Simulation summary

r²SCAN gives configuration 389457 of 1 N and 3 O on Si(001) an E − E$_{start}$ of -5.21 eV.